| formula | space group | case | theory | remark | result |
|---|---|---|---|---|---|
| F-43m CdS(110) on Fm-3m Cs2PtCl6(110) | - | - | r2SCAN+rVV10 with HSE06 band edges | - | valence band step from Cs2PtCl6 to CdS 1.11 eV; conduction band step from Cs2PtCl6 to CdS 0.0657 eV |
| monoclinic gallium oxide | - | defect pair of a missing oxygen atom and a sulfur substitutional on oxygen | HSE06 | shallow levels aren't counted | most negative stable charge state 0 e |
| VIn2F6 | P21/c | - | r2SCAN+U | - | conduction-band effective mass 1.80 m₀ |
| GaCoTi | P-62m | - | r2SCAN | - | Ti 3d partial density of states at the Fermi level per eV per Ti atom 0.60; Co 3d partial density of states at the Fermi level per eV per Co atom 0.50; Ga 4s partial density of states at the Fermi level per eV per Ga atom 0.012; Ga 4p partial density of states at the Fermi level per eV per Ga atom 0.30 |